Cs2InGaSe4 (C2)
functional: PBEsol+D3(BJ)
unit cell volume: 508.6 Å³
number of formula units Z: 2
volume per atom: 31.79 Å³

orthorhombic SbSBr (antimony sulfide bromide) (#62)
functional: PBE
remark: it relaxed far from the starting structure
cell volume V (Z = 4): 372.7 Å³

NaLiTaNbO6 (R3)
functional: revPBE
cell volume (hexagonal axes, 30 atoms): 366.3 Å³

orthorhombic PRb2Tl (#38)
functional: PBEsol
unit cell volume (8 atoms): 295.0 Å³
volume per atom: 36.87 Å³

orthorhombic BrIZr (#51)
functional: r2SCAN+D4
conventional cell volume: 343.7 Å³
number of atoms in the cell: 12

Ni3CdN (Pm-3m)
functional: r²SCAN
unit cell volume: 55.60 Å³
number of formula units Z: 1
volume per atom: 11.12 Å³

K2PtCl6-type rubidium hexachlorohafnate
functional: SevenNet-0 (machine-learned potential)
unit cell volume (36 atoms): 1127 Å³
volume per atom: 31.31 Å³

trigonal CaCrF6In (#149)
functional: SevenNet-l3i5 (machine-learned potential)
cell volume V (Z = 1): 164.1 Å³
volume per atom: 18.24 Å³

Ta2W3Ti2 (R-3m)
functional: r²SCAN
unit cell volume (hexagonal axes): 346.7 Å³
number of formula units Z: 3

monoclinic AsHgSbSn3 (#11)
functional: PBEsol
unit cell volume: 313.4 Å³
number of formula units Z: 2

PtNi2 (I41/amd)
functional: PBEsol
unit-cell volume (24 atoms): 289.7 Å³
volume per atom: 12.07 Å³

tetragonal Ba2N2Zn (#139)
functional: HSE06
cell volume (10 atoms): 225.0 Å³

tetragonal Hf2Sb3Sn (#115)
functional: r²SCAN
cell volume: 143.0 Å³
number of atoms in the cell: 6

orthorhombic CaLa3Si4 (#38)
functional: r²SCAN
conventional cell volume (Z = 2): 405.9 Å³

tetragonal La2O6ScTi (#123)
functional: PBEsol
cell volume V (Z = 1): 125.1 Å³
volume per atom: 12.51 Å³

tetragonal Br5GaNa4 (#87)
functional: r²SCAN
unit cell volume (20 atoms): 547.6 Å³

tetragonal Co2GaIn2Sc5 (#127)
functional: r²SCAN
cell volume (20 atoms): 389.2 Å³

monoclinic AgAlCdTe3 (#8)
functional: r²SCAN
unit cell volume: 387.1 Å³
number of formula units Z: 2

hexagonal TeTi2 (#194)
functional: mBEEF
unit cell volume: 117.9 Å³
number of formula units Z: 2
volume per atom: 19.65 Å³

rhombohedral GaMo2O6V (#148)
functional: r2SCAN+U
volume of the conventional unit cell (hexagonal axes): 655.8 Å³
number of formula units Z: 6

SbO2 (Pna21)
functional: SCAN
unit-cell volume: 312.2 Å³
number of atoms in the cell: 24

trigonal Bi2Se6Sr5Te2 (#164)
functional: r2SCAN+rVV10
volume of the conventional unit cell (15 atoms): 470.2 Å³

monoclinic MgO3Zn2 (#8)
functional: LDA
volume of the unit cell (Z = 4): 274.9 Å³

BiCdO2Cl (P21/m)
functional: r2SCAN+D4
unit cell volume: 186.8 Å³
number of formula units Z: 2